| compound | space group | functional | result |
|---|---|---|---|
| barium indium aluminum oxide Ba2InAlO5 | Imma | r2SCAN | bulk over shear modulus 1.90; longitudinal sound speed 5.70 km/s; transverse sound speed 3.17 km/s; mean sound speed 3.53 km/s; Debye temperature 423 K; minimum lattice thermal conductivity 1.1 W/(m K) |
| CuIn2Se3S | P1 | r2SCAN+rVV10 | bulk modulus 40 GPa |